Simulation summary

Compound	Symmetry	Case	Functional	Result
Ag<sub>2</sub>InGaO<sub>4</sub>	P-3m1	point defect Si<sub>Ga</sub>	HSE06	transition level above valence band (+1/0) 1.70 eV; transition level below conduction band (+1/0) 0.05 eV
Y₂MnC₄	No. 2	-	r²SCAN	elastic constant (C24) -10.8 GPa; elastic constant (C25) 2.8 GPa; elastic constant (C26) -3.9 GPa; elastic constant (C34) -24.5 GPa; elastic constant (C35) -0.1 GPa; elastic constant (C36) -7.1 GPa
La<sub>2</sub>GaP	Cmcm	-	r²SCAN	phonon energy below which half of the resistivity at 77 K lies 10 meV
Cs2NaVO4	P21/m	neutral Cs-on-Na antisite, 32-atom cell	HSE06	calculated widest gap near the Fermi level 5.550 eV; calculated gap between filled and empty levels 5.550 eV
hexagonal MoSe<sub>2</sub>(0001) with a rhombohedral Sr<sub>2</sub>NBr(0001) overlayer	-	-	r2SCAN+rVV10	work of separation 0.173 J/m²; shortest distance across 3.59 Å; interface dipole -0.101 eV
C<sub>9</sub>H<sub>16</sub>B<sub>10</sub>N<sub>2</sub>	P-1	-	r2SCAN+rVV10 shifted to the HSE06 gap	onset of direct absorption at 1 per μm 4.82 eV; calculated onset above band gap 0.05 eV; onset of direct absorption at 10 per μm 4.87 eV; direct absorption at 589 nm 0.00 per μm; efficiency of an ideal solar cell 0.5 μm thick by direct absorption 0.0 %
Pd<sub>2</sub>TiGe	I4/mmm	-	r²SCAN	electrons per atom (filled shells, Ge 4p) 3.1; band centre from the Fermi level (filled shells, Ge 4p) -3.83 eV
Y<sub>5</sub>MgIn<sub>3</sub>(10-12) surface	P6<sub>3</sub>/mcm	-	r²SCAN	work function 3.49 eV